orthorhombic LiBiO2 (space group Ibam, no. 72); r²SCAN+D4; unit-cell volume (32 atoms): 450.9 Å³
monoclinic InBiO4 (space group P2/c, no. 13); HISS; unit-cell volume (12 atoms): 151.5 Å³
monoclinic SnZn3TeSe3 (space group Pm, no. 6); PET-MAD-S 1.6 (machine-learned potential); cell volume (8 atoms): 211.3 Å³
cubic Mg3Y (space group Pm-3m, no. 221); r²SCAN+rVV10; volume of the conventional unit cell: 100.9 Å³; number of atoms in the cell: 4
rhombohedral Al7Sb5As2 (space group R3m, no. 160); DFT-r2SCAN; unit cell volume (hexagonal axes, 42 atoms): 1159 Å³; volume per atom: 27.59 Å³
cubic Hf3ZrO (space group Pm-3m, no. 221); DFT (LDA); volume of the conventional unit cell (Z = 1): 86.10 Å³
Sr2MnTcO6 (space group R-3); DFT-r2SCAN; cell volume (hexagonal axes): 348.9 Å³; number of atoms in the cell: 30
B2 CoAl; SevenNet-l3i5 (machine-learned potential); cell volume V (Z = 1): 23.26 Å³; volume per atom: 11.63 Å³
monoclinic La2CuIrO6 (space group P2_1/m, no. 11); r²SCAN+U; unit cell volume: 500.8 Å³; number of atoms in the cell: 40
monoclinic Co2Fe4Ni3 (space group C2/m, no. 12); EAM (force field); unit cell volume (Z = 2): 202.8 Å³; volume per atom: 11.27 Å³
tetragonal Ga4NPAs2 (space group I-4, no. 82); DFT-PBEsol; conventional cell volume: 297.2 Å³; number of formula units Z: 2
monoclinic BaSnF4 (space group P2_1, no. 4); DFT-PBE; conventional cell volume: 237.0 Å³; number of formula units Z: 2
C10H12CuN8O (space group P-1); r²SCAN+rVV10; volume of the unit cell (64 atoms): 628.5 Å³
cubic Fe2MnPd (space group Fm-3m, no. 225); SevenNet-l3i5 (machine-learned potential); unit cell volume (16 atoms): 198.7 Å³
hexagonal LiZn3 (space group P6_3/mmc, no. 194); DFT-r2SCAN; unit-cell volume (Z = 2): 110.2 Å³
Li3ClF6 (space group Cm); DFT-HSE06; unit cell volume (Z = 2): 227.4 Å³